Simulation summary

- Fe2 Pt1 (C2/m, monoclinic): DFT-PBEsol cell volume 153.5 Å³, number of formula units Z 4, volume per atom 12.79 Å³
- Mo1 Ni5 (P-62m, hexagonal): EAM (force field) conventional cell volume 69.69 Å³, number of atoms in the cell 6, volume per atom 11.62 Å³
- NiIn2 (Fm-3m): SCAN+rVV10 cell volume V (Z = 4) 228.8 Å³
- Cu1 Ge2 La1 Zn1 (I-4m2, tetragonal): optB88-vdW unit-cell volume (Z = 2) 192.3 Å³
- Bi4 Cd3 Hg1 (P21, monoclinic): DFT (r2SCAN) unit cell volume 515.0 Å³, number of formula units Z 2
- La2Ni4AlSi3 (P-4m2): vdW-DF-cx unit cell volume 162.2 Å³, number of formula units Z 1, volume per atom 16.22 Å³
- Ag2 In1 (Immm, orthorhombic): DFT (r2SCAN) volume of the unit cell 114.3 Å³, number of formula units Z 2
- Ga3 Pd2 (P-3m1, trigonal): DFT (r2SCAN) volume of the conventional unit cell (5 atoms) 81.10 Å³
- InPS2Se2 (P1): DFT-PBEsol conventional cell volume (6 atoms) 153.6 Å³, volume per atom 25.61 Å³
- orthorhombic tridymite (silicon(IV) oxide) (C2221, orthorhombic): DFT-PBEsol unit cell volume 367.2 Å³, number of formula units Z 8, volume per atom 15.30 Å³
- Li1 Mg1 Pt1 Sb1 (F-43m, cubic): DFT (LDA) cell volume V 263.5 Å³, number of formula units Z 4, volume per atom 16.47 Å³
- F5 Li1 Pd1 (C2/c, monoclinic): DFT (r2SCAN) unit cell volume 336.0 Å³, number of atoms in the cell 28, volume per atom 12.00 Å³